First-principles data

When LaGaSe2 [Cm] is calculated with r²SCAN+rVV10, the conduction-band effective mass is 0.59 m0.
When triclinic C14H17N3O4 [P-1, no. 2] is calculated with r²SCAN+rVV10, the conduction-band effective mass is 3.50 m0.
When tetragonal AgCuHgSnSe4 [I-4, no. 82] is calculated with HSE06+SOC, the conduction-band effective mass is 0.05 m0.
When rhombohedral Nd6WO12 [R-3, no. 148] is calculated with r2SCAN, the conduction-band effective mass is 9.70 m0.
We ran r2SCAN on layered perovskite Ca3Ti2O7 and found that its conduction-band effective mass is 0.94 m0.
When rhombohedral Bi2GeTe4 [R-3m, no. 166] is calculated with r²SCAN, over all directions, the conduction-band effective mass is 0.17 m0.
We ran mTASK on Rb2KInIBr3 [Pm] and found that its conduction-band effective mass is 1.03 m0.
We ran r2SCAN on CsClF6 [R-3m] (remark: doubtful) and found that its conduction-band effective mass is 2.42 m0.
We ran SCAN on Ga4CO4 [I-4] and found that its conduction-band effective mass is 0.25 m0.
When monoclinic Cs3CuHg2F9 [C2/m, no. 12] is calculated with r2SCAN, the conduction-band effective mass is 1.60 m0.
We ran TASK on monoclinic Ca2GaSe4 [P21/c, no. 14] and found that its conduction-band effective mass is 0.49 m0.
When K2SrU2O7 [I4/mmm] is calculated with r²SCAN+U, the conduction-band effective mass is 4.60 m0.